- NaPF₆ (Fm3̄m), electrons as charge carriers: r²SCAN with spin–orbit coupling peak relaxation-time-normalized power factor at 300 K 3.4 ×10¹⁰ W/(m K² s), peak relaxation-time-normalized power factor at 600 K 9.5 ×10¹⁰ W/(m K² s), peak relaxation-time-normalized power factor at 900 K 17 ×10¹⁰ W/(m K² s)
- FrNa2F3 (I4/mmm): r2SCAN VB1–VB2 splitting 0.00 eV
- amorphous Si₂₂C₇₈ (at.%, ρ = 2.014 g/cm³): r²SCAN+rVV10 (remark: a learned potential made the glass; this method failed its lab check; its conductivities tend to be low) thermal conductivity (Allen-Feldman, 600 K) 1.30 W m⁻¹ K⁻¹
- Fe₂La₂O₃S₂ (I4/mmm), paired Fe-on-La and La-on-Fe antisites, charge: 0: r2SCAN formation energy of a pair of neighbouring anti-site defects 3.28 eV
- half-Heusler SnIrNb, holes: r²SCAN with spin–orbit coupling (remark: The undoped crystal's own electrons and holes change the coefficient by 10 μV/K or more up to 10¹⁸ per cm³ at 600 K and up to 10¹⁹ at 900 K, and the second set's often at heavier doping and lower temperature too. Those values, of which some even have their sign reversed, hang on the gap, and on giving electrons and holes the same relaxation time. HSE06 gives these bands a gap of 1.24 eV) thermoelectric power at 900 K and a carrier density of 1e+18 cm⁻³ -22 μV K⁻¹, thermoelectric power at 900 K and a carrier density of 1e+19 cm⁻³ 559 μV K⁻¹, thermoelectric power at 900 K and a carrier density of 1e+20 cm⁻³ 427 μV K⁻¹, thermoelectric power at 900 K and a carrier density of 1e+21 cm⁻³ 239 μV K⁻¹
- GaNb₂C MAX phase (P6₃/mmc), biaxial ε∥ = -1.2%, (112̄0) plane: PET-MAD-S 1.6 (machine-learned potential) (remark: without LO-TO splitting) highest optical phonon frequency at Γ 623 1/cm
- VNiZnO₄ (Imma): r²SCAN+U average spin moment per Ni atom including induced moments 2 μ_B, average spin moment per V atom including induced moments 1 μ_B
- MgTl₃Na₃Cl₈ (R3̄m): HSE06 calculated band-gap energy 3.78 eV
- C₁₀H₄Br₂N₄S₄ (P2₁/c): r²SCAN+rVV10 shifted to the HSE06 gap static refractive index n(0) 2.12, clamped-ion dielectric permittivity ε(∞) 4.51, index of refraction n for 589 nm light 2.43, long-wavelength refractive-index anisotropy 0.325, birefringence at a wavelength of 589 nm 0.496, photon energy at which the direct absorption coefficient reaches 1 μm⁻¹ 1.98 eV
- Cu₃As (Pmmn): r2SCAN closest Cu–Cu contact distance 2.54 Å, minimum copper–arsenic bond distance d_min 2.58 Å
- MnV3Sb2(PO4)6 (P1): HSE06 calculated min. direct gap 1.71 eV, calculated SOC-corrected band gap 1.69 eV
- amorphous Ga₁₄Ge₄₀Te₂₃S₂₃: r²SCAN+D3 (remark: a learned potential made the glass) formation energy per atom -0.145 eV per atom
- W₂CuLuO₈ (P2/c): r2SCAN electron band mass 3.20 m_e
- Rb2CoCrSe4 (Fddd): r²SCAN+rVV10 ⟨V_Bader⟩(Rb) 28.2 Å³, ⟨V_Bader⟩(Co) 13.6 Å³, ⟨V_Bader⟩(Cr) 11.6 Å³, ⟨V_Bader⟩(Se) 36.7 Å³
- Y3NiGa5 (P-62m): r2SCAN ⟨V_Bader⟩(Y) 15.8 Å³, ⟨V_Bader⟩(Ni) 17.3 Å³, ⟨V_Bader⟩(Ga) 21.4 Å³
- ZnNiAl4O8 (R3m): r²SCAN+U and HSE06 highest longitudinal-optic (LO) polar mode frequency 837 1/cm
- Ca2Cu3Si5 (Ibam): r2SCAN volume per atom 16.2 Å^3/atom
- Bi3NbO7 (P-1): r2SCAN mean net atomic charge of Bi from Bader analysis 1.96 e, mean net atomic charge of Nb from Bader analysis 2.89 e, mean net atomic charge of O from Bader analysis -1.25 e
- Rh₆FeB₃ (Cm): r2SCAN iron electric field gradient (Vzz) -1.50 ×10²¹ V/m², EFG asymmetry parameter η at the Fe site 0.85
- ordered CaTe₀.₅Se₀.₅ (101̄0) surface (P6₃/mmc): r²SCAN+rVV10 surface ionisation energy 4.93 eV
- Ni₂Nb (Immm), biaxial ε∥ = +1.2%, (001) plane: r2SCAN volume per atom 13.0 Å^3/atom
- TiSi2-type TiGe₂, -1.5% uniaxial deformation along [010]: optB88-vdW DOS near EF (about ±0.2 eV) 0.367 states/eV per atom
- K-phase YSiO₂N (C2/c), C substitutional on O, on the 8f position with (x, y, z) = (0.16, 0.48, 0.7): r²SCAN with HSE06 band edges (remark: By its imaginary polar vibration the perfect crystal would distort at 0 K, and these numbers are for the undistorted form) N_unpaired (q = +4) 0.00, N_unpaired (q = +3) 1, N_unpaired (q = +2) 2, N_unpaired (q = +1) 1, N_unpaired (q = 0) 0.00, N_unpaired (q = -1) 1
- InAu₆Sr₁₂ (Im3̄): r2SCAN interband part of Im ε(ω) at a photon energy of 3 eV 6.1, interband part of Im ε(ω) at a photon energy of 5 eV 2.9
- Ba2NdV3O11 (P21/c): HSE06 volume per atom 15.6 Å^3/atom
- Zn₂Cu₅Mg (Immm): r2SCAN unscreened plasma energy of the conduction electrons 7.81 eV, lowest of the three principal unscreened plasma energies 7.61 eV, ħω of the lowest plasmon 12.32 eV, −Re(ε)/Im(ε) at a wavelength of 633 nm 1.4, solar absorptivity of the opaque material 21 %, VLT (10 nm film) 31 %
- ZrSiSe (P4/nmm), electrons as charge carriers: HSE06 with spin–orbit coupling thermoelectric power at 600 K and a carrier density of 1e+18 cm⁻³ 14 μV K⁻¹, thermoelectric power at 600 K and a carrier density of 1e+19 cm⁻³ 11 μV K⁻¹, thermoelectric power at 600 K and a carrier density of 1e+21 cm⁻³ -59 μV K⁻¹
- In₂ZnPt₂ (P3̄m1): r2SCAN unscreened plasma energy of the conduction electrons 6.38 eV, lowest of the three principal unscreened plasma energies 5.70 eV, ħω of the lowest plasmon 12.62 eV, solar absorptivity of the opaque material 39 %, VLT (10 nm film) 30 %, width of the hyperbolic region 0.00 eV
- Mn3V2O8 (Cmce): HSE06 clamped-ion dielectric permittivity ε(∞) 4.64, optical index n 2.15, optical anisotropy Δn 0.043, sub-bandgap reflectance 0.134, αe 20.2 Å³ per formula unit
- V₂ZnCl₆ (C2/m): r²SCAN+U+rVV10 in-plane electron effective mass 0.62 m_e, me* (DOS) 0.63 m_e, effective density of states at the conduction band edge at 300 K 1.3e+19 cm^-3, CB1–CB2 separation within the CBM spin channel 0.16 eV, mh* 13 m_e, effective mass of holes within the layers 11 m_e
- CaSrBaAs₂ (Cmc2₁): PET-OMAD-S (machine-learned potential) E_form -1.14 eV per atom
- Hf₂NaK₃O₆ (C2/m): r2SCAN sodium electric field gradient (Vzz) 0.95 ×10²¹ V/m², EFG asymmetry parameter η at the Na site 0.23, magnitude of e²qQ/h at the Na site 2.39 MHz, highest ν_NQR(Na) 1.20 MHz, hafnium electric field gradient (Vzz) 9.79 ×10²¹ V/m², EFG asymmetry parameter η at the Hf site 0.07